First-principles data

Within PBE+U, Ni3Bi4O6F6 (space group No. 217) is found to have a volume of the unit cell (38 atoms) of 572.3 Å³.
YbAuHg (space group P-62m) was studied in r²SCAN, where its volume of the unit cell (Z = 3) equals 205.7 Å³ and its volume per atom equals 22.85 Å³.
Within PET-OMat-S (machine-learned potential), ZrNbNiSi2 (space group No. 12) is found to have a cell volume V (20 atoms) of 305.2 Å³.
cubic zirconium nitride was studied in r²SCAN, where its volume of the unit cell equals 96.54 Å³ and its number of formula units Z equals 4.
Within r²SCAN, La2ThO5 (space group No. 166) is found to have a volume of the conventional unit cell (hexagonal axes, Z = 3) of 378.5 Å³.
Within r2SCAN+rVV10, Ba2ZnIn7 (space group No. 99) is found to have a volume of the conventional unit cell (10 atoms) of 281.1 Å³.
Pt4GePb (space group No. 187) was studied in PET-MAD-S 1.6 (machine-learned potential), where its volume of the conventional unit cell (6 atoms) equals 101.5 Å³.
Within r²SCAN, Cu5Sn2S7 (space group C2) is found to have a volume of the conventional unit cell (Z = 2) of 546.6 Å³.
Within rVV10, boron nitride (BN) (space group No. 42) is found to have a unit cell volume of 73.24 Å³, a number of formula units Z of 4 and a volume per atom of 9.155 Å³.
Within r2SCANh, AlZr3Ti5WO20 (space group P-1) is found to have a conventional cell volume of 625.2 Å³, a number of atoms in the cell of 60 and a volume per atom of 10.42 Å³.
CaCuMgVSe4 (space group No. 160) was studied in r²SCAN, where its conventional cell volume (hexagonal axes) equals 510.2 Å³ and its number of formula units Z equals 3.
Within PBEsol, RaMgPH (space group P3m1) is found to have a volume of the unit cell (Z = 1) of 87.42 Å³.
AlPN2 (space group No. 187) was studied in PBEsol+D3(BJ), where its unit cell volume equals 47.24 Å³ and its number of formula units Z equals 1.
Au3Zn7 (space group No. 12) was studied in r²SCAN, where its unit-cell volume equals 300.4 Å³, its number of atoms in the cell equals 20 and its volume per atom equals 15.02 Å³.
Within r²SCAN, Hf3VN4 (space group P-6m2) is found to have a cell volume V (8 atoms) of 87.13 Å³ and a volume per atom of 10.89 Å³.
Within PBEsol, ordered Cd0.5Zn1.5GeO4 (space group No. 166) is found to have a volume of the unit cell (hexagonal axes) of 457.5 Å³ and a number of atoms in the cell of 42.
Within r2SCAN+U, KScMo3O8 (space group P63mc) is found to have a unit-cell volume (Z = 2) of 410.5 Å³.
FrRb3Se2 (space group No. 115) was studied in MS0, where its volume of the unit cell equals 277.2 Å³ and its number of formula units Z equals 1.
Within PET-OMAD-S+D3(BJ) (machine-learned potential), HgCd3SeTe3 (space group P3m1) is found to have a unit cell volume of 252.7 Å³, a number of formula units Z of 1 and a volume per atom of 31.58 Å³.
Within r2SCAN+SOC, Sr4CaZn (space group P4/mmm) is found to have a cell volume V (Z = 1) of 267.2 Å³.
W3GeSi5 (space group No. 8) was studied in AM05, where its unit-cell volume equals 243.4 Å³, its number of atoms in the cell equals 18 and its volume per atom equals 13.52 Å³.
sodium tantalate (NaTaO3) (space group No. 12) was studied in r2SCAN+U, where its volume of the unit cell equals 554.8 Å³ and its number of formula units Z equals 8.
Within SevenNet-0 (machine-learned potential), Co2Al3 (space group P-3m1) is found to have a unit cell volume (Z = 1) of 67.63 Å³ and a volume per atom of 13.53 Å³.
Within PBEsol, La4Y2Ge3Se3 (space group No. 2) is found to have a volume of the unit cell (Z = 1) of 325.1 Å³.